r2SCAN predicts that intermetallic Sc2WFe3 in P6_3/mmc has a ħω_p of 2.55 eV, an rms Fermi velocity ⟨v_F²⟩^(1/2) of 2.08 ×10⁵ m/s, a product of resistivity and mean free path of 17.4 ×10⁻¹⁶ Ω m², a smallest intraband plasma frequency of 2.02 eV, a maximum Drude plasma frequency of 2.78 eV and a resistivity–mean free path product along the best axis of 15.3 ×10⁻¹⁶ Ω m².

r2SCAN gives intermetallic Cr2CoIr8 in C2/m a ρ × λ (worst axis) of 22.4 ×10⁻¹⁶ Ω m².

PBEsol predicts that Gd2BiO2 (gadolinium bismuth oxide) in I4/mmm (+1% isotropic strain within the (001) plane) has a magnetic moment per atom of 2.79 μB/atom.

HSE06 gives BFSe in C2/m a computed bandgap of 2.84 eV.

rev-vdW-DF2 gives WV2B6 (tungsten vanadium boride) in P6/mmm (remark: doubtful: it includes the strain energy of another functional's geometry) a formation energy of -0.55 eV/atom.

r2SCAN predicts that MgGa2O4 (magnesium gallium oxide) in Cm has a second-order elastic constant C46 of 31.5 GPa.

HSE06 predicts that LuCoC2 (lutetium cobalt carbide) in Amm2 has an electronic DOS in a window of about ±0.2 eV centered on the Fermi energy of 0.172 states/eV per atom.

DD-r2SCANH with spin-orbit coupling gives Ba2Sc2O5 (barium scandium oxide) in Pbam a smallest vertical gap relative to the band gap E_g, both from DD-r2SCANH of 0.15 eV.